DFT results

Within r²SCAN+D4, ZrTe3 (zirconium tritelluride) (P2_1/m) is found to have a net magnetic moment of 0.00 μB per formula unit. Within DFT (r2SCAN), Be2GeO4 (P2_1/c) is found to have a magnetic moment of 0.00 μB/formula unit. Within r²SCAN+rVV10, Si(PO4)(OH) (P21/c) is found to have a net moment per formula unit of 0.00 μB. Ni3CdH (Pm-3m) was studied in DFT (r2SCAN), where its magnetic moment equals 0.8 μB/formula unit. NaAlGe3O8 (Cm) was studied in DFT (r2SCAN), where its total magnetic moment equals 0.00 μB/formula unit. Within mTASK, Fe2InB2 (Cmmm) is found to have a magnetic moment per formula unit of 0.00 μB. orthorhombic bismuth manganite was studied in hybrid DFT (HSE06), where its total spin moment equals 4.0 μB per formula unit. Sc2WRu3 (Cmmm) was studied in DFT (r2SCAN), where its magnetic moment equals 0.00 μB per formula unit. Within r²SCAN+rVV10, TlIn2F7 (C2/m) is found to have a magnetic moment per formula unit of 0.00 μB. Within r²SCAN+U, FeF3 (Pmmm) is found to have a magnetic moment per formula unit of 0.00 μB. Fe(N2H5)2(SO4)2 (iron(II) hydrazinium sulfate) (P-1) was studied in r²SCAN+U+rVV10, where its total magnetic moment equals 0.00 μB per formula unit. TiMnO3 (R3c) was studied in DFT (LDA) (remark: not the ground state), where its magnetic moment per formula unit equals 5.00 μB. Within hybrid DFT (HSE06), LiTl2LuF6 (R-3m) is found to have a magnetic moment of 0.00 μB/formula unit. Within DFT-PBEsol, TaPt5Zn (P4/mmm) is found to have a magnetic moment of 0.00 μB per formula unit. ZrCu (Pm-3m) was studied in DFT-PBE, where its magnetic moment per formula unit equals 0.4 μB. Within DFT (r2SCAN), HfFeAl (Imma) is found to have a total spin moment per formula unit of 1.42 μB. Mn3O5 (Cmcm) was studied in r²SCAN+U, where its total magnetic moment equals 11.00 μB per formula unit. NaCl-type gallium nitride was studied in HSE06+D3, where its total magnetic moment equals 0.00 μB per formula unit. KMn5O10 (P-1) was studied in r²SCAN+U, where its total magnetic moment equals 10.00 μB per formula unit. Within DFT (r2SCAN), Sc2Zr5GeS14 (P-1) is found to have a total magnetization per formula unit of 0.00 μB. Within DFT (r2SCAN), Ba3Pt2 (R-3c) is found to have a magnetic moment per formula unit of 0.19 μB. Within r²SCAN+rVV10, NaCaRuCl6 (P-31c) is found to have a magnetic moment per formula unit of 0.00 μB. Within revPBE, FeNiO2 (P4/mmm) (remark: another spin order may be lower) is found to have a total magnetization per formula unit of 3.91 μB. Within DFT (r2SCAN), ZrVN2 (P-3m1) (remark: another spin order may be lower) is found to have a net magnetic moment of 1.52 μB/formula unit.